DFT results

Task: estimate the HSE03 result for Ag2Al3Sc in P6/mmm, hexagonal.
Answer: unit-cell volume 108.2 Å³, number of atoms in the cell 6 and volume per atom 18.03 Å³

Q: What does PBE0+SOC give for Ba4HIN2 in R-3m, rhombohedral?
A: The conventional cell volume (hexagonal axes, 24 atoms) is 666.0 Å³.

Task: estimate the optB88-vdW result for CuNi7 in Fm-3m, cubic.
Answer: unit-cell volume 349.8 Å³ and number of atoms in the cell 32

Task: estimate the r²SCAN+rVV10 result for Ir3PbSn2 in R32, rhombohedral.
Answer: conventional cell volume (hexagonal axes, 36 atoms) 709.9 Å³

Task: estimate the LDA result for AuCo7 in Fm-3m, cubic.
Answer: volume of the unit cell 349.8 Å³ and number of formula units Z 4

Task: estimate the PET-OMat-S (machine-learned potential) result for InNiY in P-62m, hexagonal.
Answer: volume of the unit cell 182.4 Å³ and number of atoms in the cell 9

Q: What does OFR2 give for Ga4HfSb4Ti3 in I4mm, tetragonal?
A: The unit cell volume is 464.0 Å³, the number of formula units Z is 2 and the volume per atom is 19.33 Å³.

Task: estimate the r²SCAN result for Ba2CoAu in R3m.
Answer: cell volume (hexagonal axes, Z = 3) 448.4 Å³